First-principles data

MnAu8In2 [Immm] by r2SCAN with spin–orbit coupling → magnetic anisotropy field 1.8 T, magnetic hardness parameter 1.87, bound on the energy product 13 kJ/m³, spin magnetisation 0.25 T